According to PET-OMAD-S (machine-learned potential), CuGaI4 in I-4 has a unit cell volume (12 atoms) of 422.5 Å³.
At the r²SCAN+rVV10 level, CaTa2O6 in Pnma shows a unit cell volume of 441.7 Å³, a number of formula units Z of 4 and a volume per atom of 12.27 Å³.
According to PBEsol, Rh2Fe3 in I4/mmm has a unit-cell volume of 126.5 Å³ and a number of formula units Z of 2.
According to r2SCAN, MnPdTe4 in C2/m has a volume of the unit cell of 314.2 Å³ and a number of atoms in the cell of 12.
At the optB88-vdW level, TaW2MoSe8 in Pmm2 shows a unit-cell volume of 262.0 Å³ and a number of formula units Z of 1.
At the r2SCAN level, lithium metaarsenate in R3c shows a conventional cell volume (hexagonal axes) of 256.8 Å³ and a number of atoms in the cell of 30.
At the LDA level, Ti4TaC5 in I4/mmm shows a conventional cell volume (20 atoms) of 199.7 Å³ and a volume per atom of 9.983 Å³.
At the r2SCAN level, Cs3AuSn4 in Pmmn shows a unit cell volume (Z = 2) of 702.1 Å³ and a volume per atom of 43.88 Å³.
At the rMS-RPBEl level, LaAuSe2 in C2/m shows a volume of the conventional unit cell (Z = 2) of 258.9 Å³ and a volume per atom of 32.36 Å³.
At the PET-MAD-S 1.6 (machine-learned potential) level, Pb3Zn5S6Se2 in P3m1 shows a unit cell volume (Z = 1) of 399.7 Å³ and a volume per atom of 24.98 Å³.
According to HSE06, IrAlO4 in Cmmm has a cell volume V (Z = 2) of 116.7 Å³.
At the HSE12s level, Mg4Ta2Pd3Pt3 in P4/mmm shows a volume of the unit cell (Z = 1) of 188.2 Å³ and a volume per atom of 15.68 Å³.
According to MS2, wurtzite InN in P63mc has a volume of the conventional unit cell (4 atoms) of 62.62 Å³.
At the rigid-ion Morse (force field) level, Ca2SrZr3O9 in P4/mmm shows a unit cell volume of 212.2 Å³, a number of atoms in the cell of 15 and a volume per atom of 14.15 Å³.
According to PBEsol, Li4CuInSn2 in R-3m has a unit cell volume (hexagonal axes) of 407.3 Å³ and a number of formula units Z of 3.
According to EAM (force field), Fe5Ag3PtNi in Pmm2 has a unit cell volume (10 atoms) of 137.5 Å³.
According to rVV10, C7H7NO3S in P-1 has a volume of the conventional unit cell of 372.3 Å³ and a number of atoms in the cell of 38.
According to r2SCAN, PbAu2(CN)4 in P4/mmm has a volume of the conventional unit cell (11 atoms) of 196.4 Å³.
At the MS-PBEl level, Cd3BeS2Se2 in R3m shows a cell volume V (hexagonal axes) of 590.5 Å³ and a number of formula units Z of 3.
At the MACE-MPA-0 (machine-learned potential) level, ScInSe2 in R-3m shows a unit cell volume (hexagonal axes, 12 atoms) of 310.6 Å³ and a volume per atom of 25.89 Å³.
At the Stillinger-Weber (force field) level, Cd7Se6Te in R3m shows a volume of the unit cell (hexagonal axes, Z = 3) of 1198 Å³ and a volume per atom of 28.51 Å³.
According to r²SCAN+rVV10, C5H6BrNO4S in P21/c has a conventional cell volume (Z = 4) of 804.2 Å³.
According to r2SCAN, CoIr3 in P63/mmc has a volume of the unit cell of 108.6 Å³ and a number of formula units Z of 2.
At the WC level, LiCu2BiS4 in I-42m shows a conventional cell volume of 332.8 Å³ and a number of formula units Z of 2.
According to PBEsol, Zr6Co7Al16 in Fm-3m has a cell volume (116 atoms) of 1701 Å³ and a volume per atom of 14.66 Å³.
According to HSEsol, W2FeOsGe2 in P-4m2 has a volume of the unit cell (6 atoms) of 92.58 Å³.
At the SevenNet-l3i5 (machine-learned potential) level, LiScPb2O6 in R3 shows a cell volume (hexagonal axes, Z = 3) of 389.7 Å³.
At the r2SCAN level, Mg2IrZn3 in R-3m shows a cell volume (hexagonal axes, Z = 3) of 281.2 Å³ and a volume per atom of 15.62 Å³.
According to EAM (force field), AgPb3 in I4/mmm has a unit cell volume (8 atoms) of 214.1 Å³.
According to r2SCAN, Ag4Zn in R-3m has a unit-cell volume (hexagonal axes, Z = 3) of 250.4 Å³.
According to r2SCAN, Ba2Sr3InGa5 in P-6m2 has a volume of the unit cell (Z = 1) of 323.3 Å³.
At the SevenNet-0 (machine-learned potential) level, vanadium dioxide in Cmcm shows a volume of the unit cell (Z = 8) of 304.7 Å³.